First-principles data

W2MoSe4Te2 in P3m1
functional: LDA
volume: 22 Å³ per atom

Zn6S5Se in C222, #21
functional: PBEsol
remark: without LO-TO splitting
highest-frequency Γ mode without LO–TO splitting: 328 cm-1

27R-silicon carbide, B_C, 3a site, fractional coordinates 0, 0, 0.03, growth limit where the defect forms most readily
functional: r2SCAN with HSE06 band edges
defect formation energy at the valence band maximum (q = +1): 1.55 eV
defect formation energy at the valence band maximum (q = 0): 1.93 eV
defect formation energy at the valence band maximum (q = -1): 2.97 eV

SrAlGeF in P4/nmm, #129
functional: r²SCAN
bulk modulus K: 59 GPa

Sr4CaMg5 in P4/mmm, #123
functional: r²SCAN
Fermi-level density of states: 0.85 per eV per atom

amorphous SiTe3
functional: r2SCAN+rVV10
remark: a learned potential made the glass
mass density: 4.73 g/cm³

Nb2Co12P7 in P-6, #174
functional: r²SCAN
calculated bandgap: 0.0 eV

CsAgCl2 in R-3m, #166
functional: r²SCAN
softest optical mode frequency at q = 0 (negative if unstable): 51.40 cm-1

Gd3Bi2O8 in Cm, #8
functional: r²SCAN
mean atoms-in-molecules (AIM) basin volume for Gd: 15.2 Å3
mean atoms-in-molecules (AIM) basin volume for Bi: 18.4 Å3
mean atoms-in-molecules (AIM) basin volume for O: 15.0 Å3

Ca2Pt6Sb in C2/m, #12
functional: r²SCAN
plasma frequency: 3.78 eV
Fermi-surface rms average of vF: 4.63 ×10⁵ m/s
electrical resistivity times electron MFP: 16.9 ×10⁻¹⁶ Ω m²
lowest plasma frequency ωp: 3.43 eV
max. plasma freq.: 4.33 eV
resistivity × MFP along the best axis: 12.9 ×10⁻¹⁶ Ω m²

Tl2CeBr2Cl4 in C2/m, #12
functional: r2SCAN+rVV10
average QTAIM charge of Tl: 0.77 e
average QTAIM charge of Ce: 2.13 e
average QTAIM charge of Br: -0.57 e
average QTAIM charge of Cl: -0.63 e

Ba2AgSi3 in Fddd, #70, V_Si, 32h site at (0.11, 0.3, 0.88)
functional: r2SCAN with HSE06 band edges
remark: further charges may be stable
(+1/0) defect level above the top of the valence band: 0.13 eV
(+1/0) defect level below the bottom of the conduction band: 0.04 eV

YLuZn2P2O2 in P2/m, #10
functional: vdW-DF2
calculated bandgap: 1.2 eV

FeAl3Si2(001)/NiCl2(0001) junction
functional: r2SCAN+rVV10
shortest interatomic distance across the interface: 3.06 angstrom
interface dipole: -0.89 eV

MgCdS2 in P-4m2, #115
functional: r²SCAN
principal component of the electric field gradient at the magnesium site: 0.29 ×10²¹ V/m²
EFG asymmetry (Mg): 0.10
Mg quadrupolar coupling magnitude: 1.40 MHz
highest zero-field quadrupole resonance frequency of the Mg nuclei: 0.420 MHz
principal component of the electric field gradient at the cadmium site: -1.48 ×10²¹ V/m²
EFG asymmetry (Cd): 0.14

TaNb4Si3 in I4/mcm, #140
functional: r²SCAN
optical reflectivity R at 450 nm: 50 %
optical reflectivity R at 550 nm: 53 %
optical reflectivity R at 633 nm: 55 %
optical reflectivity R at 650 nm: 57 %